Computed values

monoclinic Ag₂MnF₅ in No. 15 | HSE | computed band gap: 3.63 eV
TaSn3Te8 in P-3m1 | r2SCAN+rVV10 (remark: doubtful: it includes the strain energy of another functional's geometry) | formation energy: -0.17 eV/atom
tetragonal Zr₂PdIn in No. 123 | r²SCAN | electrons per atom (filled shells, In 5p): 2.3 | band centre from the Fermi level (filled shells, In 5p): -2.69 eV
MnVF6 in R-3 | M06-SX | magnetic moment: 0.75 μB/atom
orthorhombic TiSi in No. 63, (010) slab, 4.7 Å film | r²SCAN | computed band gap: 0.00 eV [experiment: bulk TiSi (Pnma): band gap 0 eV (metallic, no gap)]
tetragonal Ti₅CrFe₄ in No. 123 | r²SCAN | magnetic moment: 0.14 μB/atom
pyrochlore In₂Ge₂O₇ | HSEsol | computed least direct gap: 3.30 eV | computed band gap with spin-orbit coupling: 3.29 eV | density: 7.20 g/cm³ | energy above competing phases: -2 meV/atom [experiment: In2Ge2O7 (C2/m): band gap 4.43 eV]
Ni5Al in C2/m | r²SCAN | states at the Fermi level: 0.84 per eV per atom
monoclinic fergusonite LuNbO₄, vanadium at the Nb position | r2SCAN, against HSE06's band edges | defect's donor level, below the conduction-band bottom: 4.58 eV | defect's acceptor level, above the valence-band top: 3.59 eV | defect's deepest level, from the nearer band edge: 1.64 eV | peak of the defect's emission: 2.57 eV | defect's classical barrier to capture: 1.63 eV
monoclinic Sc₃Se₂S₂ in No. 12, (201) slab | r2SCAN+rVV10 | work function: 4.10 eV
tetragonal Rb₄OsO₄ in No. 87 | HSE | computed least direct gap: 2.29 eV
monoclinic KSbCl₆ in No. 15 | r2SCAN+rVV10 | vibrational free energy (50 K): 29 meV/atom | vibrational free energy (100 K): 24 meV/atom | vibrational free energy (200 K): 0.0 meV/atom | vibrational free energy (298 K): -33 meV/atom | vibrational free energy (600 K): -180 meV/atom | vibrational free energy (1000 K): -433 meV/atom